Within PET-MAD-S 1.6 (machine-learned potential), CaY2SnN (#123) is found to have a cell volume V of 111.3 Å³, a number of formula units Z of 1 and a volume per atom of 22.26 Å³.

Within r²SCAN, Ca2SrUO6 (#148) is found to have a cell volume V (hexagonal axes, Z = 3) of 473.5 Å³.

Within r²SCAN, SrNiO3 (P63mc) is found to have a cell volume V of 119.7 Å³ and a number of atoms in the cell of 10.

B2 InLa was studied in r²SCAN, where its cell volume V equals 62.03 Å³ and its number of atoms in the cell equals 2.

Na2CdCl4 (#12) was studied in MACE-MPA-0 (machine-learned potential), where its cell volume V (Z = 2) equals 350.3 Å³.

Within r²SCAN, Al15RhTi8O40 (Cm) is found to have a cell volume V of 1312 Å³ and a number of atoms in the cell of 128.

CaCu3Si4O12 (#204) was studied in r2SCAN+rVV10, where its cell volume V (40 atoms) equals 331.9 Å³.

Within rVV10, ZnAsS3 (C2/m) is found to have a cell volume V (20 atoms) of 431.5 Å³ and a volume per atom of 21.57 Å³.

Within rVV10, ordered HfS0.5SeTe0.5 (#156) is found to have a cell volume V of 157.7 Å³ and a number of atoms in the cell of 6.

Within r2SCAN+U+rVV10, NiClF2 (#166) is found to have a cell volume V (hexagonal axes, 12 atoms) of 197.0 Å³.

Mg5CdPt4Au2 (#139) was studied in r2SCAN+rVV10, where its cell volume V equals 388.6 Å³, its number of formula units Z equals 2 and its volume per atom equals 16.19 Å³.

Within GGA-PBEsol, scandium bromide (#176) is found to have a cell volume V (8 atoms) of 261.6 Å³.